Computed values

According to r2SCANh, CuGa₁₅As₁₅At (Cm) has a cell volume V (64 atoms) of 1478 Å³.
According to DFT (PBE), TaNbAl₂ (Fm-3m) has a cell volume V of 268.5 Å³ and a number of formula units Z of 4.
According to DFT (PBE), Ru5Ir3Ag2 (Cmmm) has a cell volume V of 294.6 Å³ and a number of atoms in the cell of 20.
According to DFT (r2SCAN), Ba3SnRuO7 (Cmcm) has a cell volume V (48 atoms) of 721.9 Å³.